Na$_{2}$Te$_{4}$O$_{9}$ in P$\bar{1}$; r²SCAN; volume of the conventional unit cell (Z = 2) 469.2 Å³